{"formula": "CsEu(CO3)2", "sg": "C2/c", "xc": "DFT-r2SCAN", "spontaneous magnetization [T]": 0.47}
{"formula": "EuTl2P4O12", "sg": "I-4", "xc": "DFT-r2SCAN", "spontaneous magnetization [T]": 0.28}
{"formula": "Cu4ZrSc3", "sg": "P4/mmm", "xc": "DFT-r2SCAN", "spontaneous magnetization [T]": 0.061, "P(EF) [%]": 7}
{"formula": "CuPd6Ni8", "sg": "P-1", "xc": "DFT-r2SCAN", "spontaneous magnetization [T]": 0.50, "P(EF) [%]": -69}
{"formula": "IrHfBa2O6", "sg": "R-3m", "xc": "DFT-r2SCAN", "spontaneous magnetization [T]": 0.081, "P(EF) [%]": -100}
{"formula": "CeP6N12H4", "sg": "Fmm2", "xc": "DFT-r2SCAN", "spontaneous magnetization [T]": 0.094, "P(EF) [%]": 71}
{"formula": "Pt2Ni4Co3", "sg": "C2/m", "xc": "DFT-r2SCAN", "spontaneous magnetization [T]": 1.05, "P(EF) [%]": -69}
{"formula": "ZnPtTi", "sg": "P-62m", "xc": "DFT-r2SCAN", "spontaneous magnetization [T]": 0.13, "P(EF) [%]": -4}
{"formula": "Y8Ge5Sb", "sg": "I-4", "xc": "DFT-r2SCAN", "spontaneous magnetization [T]": 0.025, "P(EF) [%]": 41}
{"formula": "FeLiF6", "sg": "P4_2nm", "xc": "r²SCAN+U", "spontaneous magnetization [T]": 0.38}
{"formula": "TaFe2Pt", "sg": "I-4m2", "xc": "DFT-r2SCAN", "spontaneous magnetization [T]": 0.88, "P(EF) [%]": -53}
{"formula": "Al4Ni15Ti", "sg": "P4/mmm", "xc": "DFT-r2SCAN", "spontaneous magnetization [T]": 0.18, "P(EF) [%]": -69}
{"formula": "Ga3La5", "sg": "I4/mcm", "xc": "DFT-r2SCAN", "spontaneous magnetization [T]": 0.018, "P(EF) [%]": 18}
{"formula": "Al2Eu2SrGe4", "sg": "C2/m", "xc": "DFT-r2SCAN", "spontaneous magnetization [T]": 0.77, "P(EF) [%]": 75}
{"formula": "Eu2BN2Cl", "sg": "R-3m", "xc": "DFT-r2SCAN", "spontaneous magnetization [T]": 1.38, "P(EF) [%]": 100}
{"formula": "L21 AlNbCo2", "xc": "DFT-r2SCAN", "spontaneous magnetization [T]": 0.45, "P(EF) [%]": 100, "expt.": "saturation moment per atom 0.338 μB (L2_1)"}